Simulation summary

DFT-PBEsol gives the (10-10) surface of Ru2Ir [P-3m1] (7.0 Å film) a surface energy of 3.22 J/m².

HSEsol predicts that the (100) face of NiCu [Pnma, #62] (7.0 Å thick layer) (remark: doubtful: it includes the strain energy of another functional's geometry) has a surface energy of 1.57 J/m².

PET-MAD-S 1.6 (machine-learned potential) gives the (010) face of V$_{3}$Al [Cmmm, #65] (6.4 Å thick layer) a surface energy of 2.19 J/m².

r2SCAN+U gives the (010) face of thortveitite-type nickel pyroarsenate (outermost layer Ni, subsurface 2 O) a surface energy of 0.73 J/m².

DFT-r2SCAN predicts that the (21$\bar{3}$2) face of CaZn$_{5}$ [P6/mmm, #191] has a surface energy of 1.10 J/m².

r2SCAN+rVV10 gives the (01-18) surface of Ba3LaO4 [R-3m] a surface energy of 0.58 J/m².

DFT-r2SCAN gives the (100) face of Pt$_{8}$Zn [I4/mmm, #139] a surface energy of 1.95 J/m².

DFT-PBEsol gives the (11$\bar{2}$0) face of B$_{4}$PAsSb$_{2}$ [R3m, #160] (5.2 Å thick layer) a surface energy of 1.34 J/m².

vdW-DF-cx predicts that the (100) surface of LaZn3Al [I4mm] (4.3 Å film) (remark: doubtful: it includes the strain energy of another functional's geometry) has a surface energy of 1.57 J/m².

PET-OMat-S (machine-learned potential) predicts that the (11-20) surface of Mo4InGeC2 [P-6m2] (7.8 Å film) has a surface energy of 2.00 J/m².

PET-OMat-S (machine-learned potential) gives the (110) face of wurtzite-derived Mg$_{2}$SbN$_{3}$ [Cmc2$_{1}$, #36] (15.4 Å thick layer) a surface energy of 1.50 J/m².

DFT-PBEsol predicts that the (001) face of CrRh$_{2}$ [I4$_{1}$/amd, #141] (5.6 Å thick layer) has a surface energy of 3.02 J/m².

r2SCAN+U predicts that the (001) face of LiNiVO$_{4}$ (lithium nickel vanadate) [Imma, #74] (remark: may be polar) has a surface energy of 2.16 J/m².

DFT-r2SCAN predicts that the (100) face of Hf$_{2}$Ti$_{2}$N$_{3}$ [C2/m, #12] (outermost layer half a layer of N, subsurface Hf) has a surface energy of 2.80 J/m².

DFT-r2SCAN gives the (-112) surface of Ca4Ti4O11 [P1] a surface energy of 1.15 J/m².

DFT-r2SCAN gives the (01$\bar{1}$3) face of Mg$_{2}$BeSiB$_{2}$C$_{2}$ [P3m1, #156] a surface energy of 1.67 J/m².

DFT-r2SCAN gives the (121) surface of Na2HfSi2O7 [P-1] a surface energy of 1.16 J/m².

DFT-r2SCAN gives the (110) face of Sr$_{2}$Ru$_{3}$O$_{8}$ [C2/m, #12] (outermost layer O, subsurface O and Sr) a surface energy of 1.01 J/m².

r2SCAN+rVV10 predicts that the (311) surface of Li6SbN [Cmme] has a surface energy of 0.53 J/m².

DFT-r2SCAN gives the (113) face of V$_{2}$FeSi [Ama2, #40] a surface energy of 2.54 J/m².

r2SCAN+rVV10 gives the (101) surface of defect chalcopyrite ZnGa2Te4 [I-4] a surface energy of 0.50 J/m².

MACE-MPA-0 (machine-learned potential) gives the (10$\bar{1}$0) face of Zr$_{3}$RhNi$_{2}$Ga$_{3}$ [P$\bar{6}$2m, #189] (6.0 Å thick layer) a surface energy of 1.95 J/m².

DFT-PBEsol gives the (100) face of CeRh$_{2}$Ge$_{2}$ [I4/mmm, #139] (8.2 Å thick layer) a surface energy of 1.70 J/m².

DFT-r2SCAN gives the (011) face of TaW$_{2}$Mo [Immm, #71] (outermost layer half a layer of Mo, subsurface W) a surface energy of 3.75 J/m².

r2SCAN+D4 gives the (010) face of Sr$_{5}$AgO$_{6}$ [C2/m, #12] (15.8 Å thick layer) a surface energy of 1.19 J/m².

DFT-r2SCAN predicts that the (111) face of Sr$_{2}$Rh [Fm$\bar{3}$m, #225] (outermost layer Sr, subsurface Rh) has a surface energy of 0.48 J/m².

r2SCAN+rVV10 predicts that the (010) surface of Os2Te3Se [P21] has a surface energy of 1.32 J/m².

DFT-r2SCAN gives the (110) surface of chalcopyrite MgSiP2 [I-42d] a surface energy of 0.90 J/m².

HSEsol gives the (100) surface of Np2Ni2In [P4/mbm] (3.5 Å film) (remark: not the ground state; doubtful: it includes the strain energy of another functional's geometry) a surface energy of 1.21 J/m².

DFT-r2SCAN gives the (100) face of Li$_{4}$Nb$_{2}$O$_{5}$ [Cmmm, #65] a surface energy of 0.82 J/m².

r2SCAN+rVV10 predicts that the (100) face of BaIn$_{4}$Se$_{7}$ [Pc, #7] has a surface energy of 0.50 J/m².

DFT-r2SCAN gives the (110) face of beta-magnesium antimonide a surface energy of 0.54 J/m².